Simulation summary

BaW<sub>2</sub>Se<sub>6</sub> (C2/m)
functional: DFT-HSE06
unit cell volume (Z = 2): 514.7 Å³
volume per atom: 28.59 Å³

ordered GeSe<sub>0.8</sub>S<sub>0.2</sub> (Pnma)
functional: r²SCAN+rVV10
unit cell volume (40 atoms): 924.4 Å³

CdSrCrBiSe<sub>6</sub> (F-43m)
functional: DFT-PBE
unit cell volume (40 atoms): 1137 Å³

BaRuO<sub>4</sub> (I4<sub>1</sub>/a)
functional: DFT-r2SCAN
unit cell volume (24 atoms): 400.6 Å³
volume per atom: 16.69 Å³

SnLa<sub>2</sub>TiO<sub>6</sub> (R-3)
functional: SevenNet-l3i5 (machine-learned potential)
unit cell volume (hexagonal axes, Z = 3): 439.3 Å³
volume per atom: 14.64 Å³

ScB<sub>7</sub>N<sub>8</sub> (Amm2)
functional: PET-OMAD-S+D3(BJ) (machine-learned potential)
unit cell volume: 308.9 Å³
number of atoms in the cell: 32
volume per atom: 9.655 Å³

SiSeS (P21/c)
functional: DFT-r2SCAN
unit cell volume (Z = 4): 321.7 Å³
volume per atom: 26.81 Å³

Ca4MgNiSi2 (I4/mcm)
functional: DFT-r2SCAN
unit cell volume: 734.1 Å³
number of formula units Z: 4